r²SCAN predicts that Cl1 O8 Pr3 Si2 (C2/c) has a 46 component of the elastic stiffness tensor in Voigt notation of -0.9 GPa.